CrPd2Pt (P4/mmm) by DFT (r2SCAN) => mean Bader basin volume (Cr) 10.2 Å³, mean Bader basin volume (Pd) 15.4 Å³, mean Bader basin volume (Pt) 18.2 Å³
tetragonal AlPdRhZn (P4mm) by DFT (r2SCAN) => absorption of a small sphere in water (400 to 700 nm) 22 μm²/μm³, absorption of a small sphere in water (700 to 1350 nm) 7.0 μm²/μm³
tetragonal CoGa2Ir2MnV2 (P-4m2) by DFT (r2SCAN) => unscreened plasma energy of free electrons 3.14 eV, least unscreened plasma energy over polarisations 2.95 eV, lowest plasmon 19.72 eV, sunlight absorbed by an opaque piece 47 %, daylight through a 10 nm film 20 %, width of hyperbolic range 0.00 eV
tetragonal Al4GaLa2Pd3 (P-4m2) by DFT (r2SCAN) => electrons per atom (filled shells, Ga 4s) 1.0, band centre from the Fermi level (filled shells, Ga 4s) -6.76 eV, electrons per atom (filled shells, Ga 4p) 2.3, band centre from the Fermi level (filled shells, Ga 4p) -3.05 eV, electrons per atom (filled shells, Al 3p) 2.1, band centre from the Fermi level (filled shells, Al 3p) -2.65 eV
rhombohedral Ag6Au12Pd (R-3) by DFT (r2SCAN) => nearest neighbours (Au–Au) 2.87 Å, nearest neighbours (Pd–Au) 2.87 Å, nearest neighbours (Ag–Ag) 2.88 Å
ZrS3 (P21/m), N on S's site, site 2e at 0.63 0.25 0.83, in the growth that favours it most by r²SCAN+rVV10 with HSE06 band edges => formation energy with Fermi level at valence band top (charge +2) 1.81 eV, formation energy with Fermi level at valence band top (charge +1) 1.92 eV, formation energy with Fermi level at valence band top (charge 0) 2.51 eV, formation energy with Fermi level at valence band top (charge -1) 3.76 eV
MgPtTeO6 (P-31c) by DFT (r2SCAN) => electron Frohlich coupling 2.02, electron polaron binding 133 meV, electron polaron mass 1.9 m_e, mean longitudinal polar phonon 64 meV
Na2PbVCl6 (R3) by r²SCAN+U+rVV10 shifted to the HSE06 gap => onset of direct absorption at 1 per μm 3.73 eV, calculated onset above band gap 0.21 eV, onset of direct absorption at 10 per μm 4.45 eV, direct absorption at 589 nm 0.00 per μm, efficiency of an ideal solar cell 0.5 μm thick by direct absorption 0.5 %
tetragonal NbRh5V4 (P4/mmm) by MACE-MPA-0 (machine-learned potential) => elastic constant C44 93.58 GPa, Poisson's ratio (Hill average) 0.319, longitudinal speed of sound in a polycrystal 5.962 km/s, transverse speed of sound in a polycrystal 3.073 km/s, elastic Debye temperature 423.3 K
C15b LaMgNi4, +1.5% biaxial strain parallel to (001) by DFT (LDA) => density of states within about 0.2 eV of the Fermi level 0.982 states/eV per atom
rhombohedral CSc2Sn (R-3m) by DFT (LDA) (remark: doubtful: it includes the strain energy of another functional's geometry) => energy of formation -0.74 eV/atom
tetragonal Al4Ga3PtSr2 (P-4m2) by DFT (r2SCAN) => colour CIELAB (L*) 80, colour CIELAB (a*) -1, colour CIELAB (b*) -1, colour CIELAB (C*) 2
AlSiP (P3m1), S on P's site, site 1b at 1/3 2/3 0.09, in the growth that favours it most by r²SCAN with HSE06 band edges => formation energy with Fermi level at valence band top (charge +1) -0.73 eV, formation energy with Fermi level at valence band top (charge 0) 0.88 eV
cubic AgNi3 (Pm-3m) by r²SCAN+SOC => net moment 0.43 μB/atom
rhombohedral Ag2Cl6NaSc (R3), at p = 6 GPa by hybrid DFT (HSE06) (remark: doubtful) => mean electron mass 2.43 m_e
MoO3 (Cmcm), holes by r²SCAN + SOC (remark: The undoped crystal's own electrons and holes change the coefficient by 10 μV/K or more up to 10¹⁸ per cm³ at 300 K, up to 10²⁰ at 600 K and up to 10²⁰ at 900 K, and the second set's often at heavier doping and lower temperature too. Those values, of which some even have their sign reversed, hang on the gap, and on giving electrons and holes the same relaxation time. r2SCAN usually makes a gap too narrow. HSE06 gives these bands a gap of 1.10 eV) => Seebeck coefficient at 300 K (doping 1e+18 per cm³) 565 μV/K, Seebeck coefficient at 300 K (doping 1e+19 per cm³) 478 μV/K, Seebeck coefficient at 300 K (doping 1e+20 per cm³) 280 μV/K, Seebeck coefficient at 300 K (doping 1e+21 per cm³) 90 μV/K
tetragonal LaPPd2Si (I4mm) by DFT (r2SCAN) => states at the Fermi level per eV per atom of its element (La 5d) 0.45, states at the Fermi level per eV per atom of its element (La 4f) 0.083, states at the Fermi level per eV per atom of its element (Pd 4d) 0.27, states at the Fermi level per eV per atom of its element (Si 3p) 0.42, states at the Fermi level per eV per atom of its element (P 3p) 0.18
trigonal In4O9Sc2 (P-3c1), oxygen-site chlorine (Cl_O), 12g site at (0.04, 0.36, 0.92), under growth conditions most favorable to the defect by r²SCAN with HSE06 band edges (remark: further charges may be stable) => formation energy with Fermi level at valence band top (charge 0) 2.89 eV
cubic Ca6GeO8 (Fm-3m) by vdW-DF (remark: doubtful: it includes the strain energy of another functional's geometry) => energy of formation -3.04 eV/atom
Ca5Al (C2/m) by DFT (r2SCAN) => bulk modulus 20 GPa
orthorhombic ClO4ReSn (Pmn21) by r²SCAN+rVV10 => electron mass (along b) 2.7 m_e, electron mass (along c) 3.6 m_e, electron mass (along a) 4.1 m_e
rhombohedral H2HfS (R3m) by DFT (r2SCAN) => electron mass (in the ab plane) 0.32 m_e, electron mass (along c) 2.2 m_e
BaGa2Si2O8 (C2/c), N on O's site, site 8f at 0.14 0.12 0.73 by r²SCAN with HSE06 band edges => zero phonon line (hole capture at charge -1) 3.16 eV, relaxation energy (hole capture at charge -1) 1.22 eV, mean phonon energy (hole capture at charge -1) 72 meV, lower bound on the Huang Rhys factor (hole capture at charge -1) 16.9, classical barrier to nonradiative capture (hole capture at charge -1) 0.76 eV, emission peak if radiative (hole capture at charge -1) 1.93 eV
TiP-type AsHf by DFT (r2SCAN) => electrons per atom (filled shells, Hf 5d) 3.1, electrons per atom (filled shells, As 4s) 1.5, band centre from the Fermi level (filled shells, As 4s) -12.20 eV, electrons per atom (filled shells, As 4p) 3.8, band centre from the Fermi level (filled shells, As 4p) -4.26 eV
HfPd (Pm-3m) by DFT (r2SCAN) => strongest Raman line efficiency 0 ×10⁻⁹ per cm per sr, total Raman efficiency 0 ×10⁻⁹ per cm per sr
Cu2B2Se3S (C2) by DFT (r2SCAN) => elastic constant (C44) 72.2 GPa, elastic constant (C55) 47.5 GPa, elastic constant (C66) 78.8 GPa, elastic constant (C15) -18.8 GPa, elastic constant (C25) 3.8 GPa, elastic constant (C35) 12.8 GPa
rhombohedral Fe3Ge2 (R-3m) by DFT (r2SCAN) => elastic constant (C11) 250 GPa, elastic constant (C12) 75.4 GPa, elastic constant (C13) 55.9 GPa, elastic constant (C33) 238 GPa, elastic constant (C44) 45.3 GPa, elastic constant (C14) -18.0 GPa
Pd3AgB (Pm-3m) by DFT (r2SCAN) => elastic constant (C11) 292 GPa, elastic constant (C12) 97.4 GPa, elastic constant (C44) 39.4 GPa
Mg2CoRuP2 (Ibam) by DFT (r2SCAN) => field gradient Vzz (Mg) -1.64 ×10²¹ V/m², field gradient's asymmetry (Mg) 0.12, quadrupole coupling size (Mg) 7.90 MHz, highest NQR line (Mg) 2.36 MHz, field gradient Vzz (Co) -1.92 ×10²¹ V/m², field gradient's asymmetry (Co) 0.69
ZrAsH (P-6m2) by DFT (r2SCAN) => quadrupole coupling size (As) 10.9 MHz, highest NQR line (As) 5.45 MHz, field gradient Vzz (H) -0.61 ×10²¹ V/m², field gradient's asymmetry (H) 0.00, quadrupole coupling size (H) 0.042 MHz, highest NQR line (H) 0.032 MHz
monoclinic Ir4Ni3V2 (C2/m) by DFT (r2SCAN) => magnetisation 0.14 T, spin polarisation at Fermi level -19 %
tetragonal Ag4O4Si (P42/n), silver self-interstitial (Ag_i), at the chemical potentials of the host's decomposition phases by r²SCAN with HSE06 band edges => formation energy with Fermi level in mid gap 1.58 eV